Compound	Symmetry	Case	Functional	Result
IrSbP	P21/c, #14	at T = 300 K	r²SCAN	phononic part of the thermal conductivity 34 W/(m·K); κ_lat without phonon-isotope scattering 35 W/(m·K); polycrystalline lattice thermal conductivity (100 nm grain size) 13 W/(m·K); lattice contribution to the thermal diffusivity 17 mm²/s; volumetric specific heat at constant volume 1.99 MJ/(m³ K); anharmonic phonon linewidth as a percentage of phonon frequency (weighted by heat capacity) 0.35
ordered ScSe0.75S0.25	P-3m1, #164	-	r²SCAN	ρ_calc 4.75 g/cm3; energy relative to the most stable decomposition products 3 meV per atom; crystal binding energy relative to isolated atoms 5.25 eV/atom; density of states at the Fermi energy 0.38 per eV per atom
TiMoZn6	P4/mmm	-	r²SCAN	minimum Mo–Zn interatomic distance 2.71 angstrom; minimum Ti–Zn interatomic distance 2.71 angstrom; minimum Zn–Zn interatomic distance 2.71 angstrom
Na4Sc3AlS8	R-3m	-	r²SCAN	valence-band separation E_v1 − E_v2 0.00 eV
TlSc2IO8	Cmmm	-	r²SCAN	electron effective mass along the a axis 0.25 mₑ; electron effective mass along c 0.43 mₑ; electron effective mass along b 0.53 mₑ
TaIr	Pm-3m, #221	-	PBEsol	average DOS within approximately ±0.2 eV of the Fermi level 1.284 states/eV per atom; average band velocity magnitude at E_F 4.881 10⁵ m/s
cesium tetrathiotungstate	Pnma, #62	-	r²SCAN+rVV10 and r²SCAN	frequency of the strongest IR mode 467 cm⁻¹; integrated IR intensity (strongest peak) 353 km/mol; total integrated IR intensity 1155 km/mol; maximum polar-mode LO frequency ω_LO 494 cm⁻¹
I41/amd HfSiO4(100) on F-43m AlSb(110)	-	-	r²SCAN+rVV10 with HSE06 band edges	valence band discontinuity ΔE_v (positive if higher in HfSiO4) -4.77 eV; conduction band discontinuity ΔE_c (positive if higher in HfSiO4) 0.96 eV
Ti3GeO8	C222, #21	hole transport	r²SCAN + spin-orbit coupling	Seebeck coefficient at 300 K and a carrier concentration of 1e+18 cm⁻³ 713 uV/K; Seebeck coefficient at 300 K and a carrier concentration of 1e+19 cm⁻³ 515 uV/K; Seebeck coefficient at 300 K and a carrier concentration of 1e+20 cm⁻³ 318 uV/K; Seebeck coefficient at 300 K and a carrier concentration of 1e+21 cm⁻³ 140 uV/K
Ba2BiSbO6	Fm-3m	-	r²SCAN	5p orbital population per Ba atom (occupied states) 5.9; occupied Ba 5p band center relative to the valence band maximum -12.14 eV; 6s orbital population per Bi atom (occupied states) 1.7; occupied Bi 6s band center relative to the valence band maximum -8.07 eV; 6p orbital population per Bi atom (occupied states) 1.2; occupied Bi 6p band center relative to the valence band maximum -4.89 eV
SrPdCu	P-6m2, #187	-	r²SCAN	imaginary part of the interband dielectric function at 0.5 eV 0.13; imaginary part of the interband dielectric function at 0.75 eV 5.5; imaginary part of the interband dielectric function at 1 eV 11; imaginary part of the interband dielectric function at 1.25 eV 11; imaginary part of the interband dielectric function at 1.5 eV 8.7; imaginary part of the interband dielectric function at 2 eV 13
Ag2CuInSe4	I-42m, #121	-	r²SCAN	atomic volume 23 A^3/atom
LaAl7	Fm-3m	-	r²SCAN	reflectance (λ = 450 nm) 78 %; reflectance (λ = 550 nm) 73 %; reflectance (λ = 633 nm) 70 %; reflectance (λ = 650 nm) 70 %
Cs3Ca2At2Cl5	I4/mmm	-	r²SCAN+rVV10	V_zz at the Ca nucleus 0.28 ×10²¹ V/m²; Ca-site field-gradient asymmetry parameter 0.00; modulus of the calcium nuclear quadrupole coupling e²Qq/h 0.280 MHz; highest ν_NQR(Ca) 0.060 MHz; V_zz at the At nucleus 17.6 ×10²¹ V/m²; At-site field-gradient asymmetry parameter 0.00
La3SeO3	R-3, #148	-	SevenNet-l3i5 (machine-learned potential)	Hill shear modulus 35.59 GPa; VRH Young's modulus 92.46 GPa; C11 128.6 GPa; C12 64.70 GPa; C13 45.01 GPa; C33 125.1 GPa
CoTi4(PO4)6	R-3, #148	at T = 600 K	r²SCAN+U	50% quantile of the κ_L-weighted phonon frequency distribution for a 100 nm grain size 75 cm⁻¹; 90% quantile of the κ_L-weighted phonon frequency distribution for a 100 nm grain size 394 cm⁻¹